Computed values

Crystal	Theory	Remark	Result
P42/mnm GeO2(101) on Fm-3m Be2C(111)	r²SCAN+rVV10	-	work of separation 1.15 J/m²; shortest distance across 1.58 Å; interface dipole 2.41 eV
YCuO<sub>2</sub>(10-10) (P6<sub>3</sub>/mmc)/InN(10-10) (P6<sub>3</sub>mc) junction	r²SCAN+rVV10	-	work of separation 1.33 J/m²; shortest distance across 2.40 Å; interface dipole 0.131 eV
Im-3m W(110) on P63/mmc Nb2AlC(0001)	r²SCAN+rVV10	-	work of separation 5.73 J/m²; shortest distance across 2.64 Å; contact potential 0.212 eV
In(101) (I4/mmm)/Ni<sub>2</sub>In<sub>3</sub>(0001) (P-3m1) junction	r²SCAN+rVV10	-	work of separation 1.58 J/m²; shortest distance across 2.65 Å; contact potential -0.333 eV
MgGeN<sub>2</sub>(010) (Pna2<sub>1</sub>)/Bi<sub>2</sub>MoO<sub>6</sub>(100) (Pca2<sub>1</sub>) junction	r²SCAN+rVV10	-	work of separation 1.98 J/m²; shortest distance across 1.82 Å; interface dipole -1.01 eV
Zr(0001) (P6<sub>3</sub>/mmc)/TaS<sub>2</sub>(0001) (P6<sub>3</sub>/mmc) junction	r²SCAN+rVV10	-	work of separation 4.39 J/m²; shortest distance across 2.63 Å; contact potential -1.79 eV
Ca<sub>2</sub>ZnN<sub>2</sub>(001) (I4/mmm)/Ag<sub>3</sub>PSe<sub>4</sub>(110) (Pmn2<sub>1</sub>) junction	r²SCAN+rVV10	-	work of separation 0.73 J/m²; shortest distance across 2.12 Å; interface dipole -2.71 eV
K(100) (Im-3m)/PmPo(100) (Fm-3m) junction	r²SCAN+rVV10	-	work of separation 0.36 J/m²; shortest distance across 3.40 Å; contact potential -1.06 eV
IrO<sub>2</sub>(100) (P4<sub>2</sub>/mnm)/LaAlO<sub>3</sub>(10-14) (R-3c) junction	r²SCAN+rVV10	this method failed a lab check: work of separation	work of separation 3.08 J/m²
Cr<sub>2</sub>AlC(0001) (P6<sub>3</sub>/mmc)/CdS(0001)A (P6<sub>3</sub>mc) junction	r²SCAN+rVV10	this method failed a lab check: work of separation	work of separation 2.54 J/m²
HfS<sub>2</sub>(0001) (P-3m1)/K<sub>2</sub>Pt(111) (Fm-3m) junction	r²SCAN+rVV10	-	work of separation 0.42 J/m²; shortest distance across 3.03 Å; interface dipole 2.67 eV
XeF<sub>4</sub>(10-2) (P2<sub>1</sub>/c)/La<sub>2</sub>Si<sub>2</sub>O<sub>7</sub>(011) (P2<sub>1</sub>/c) junction	r²SCAN+rVV10	-	work of separation 0.86 J/m²; shortest distance across 2.23 Å; interface dipole 3.03 eV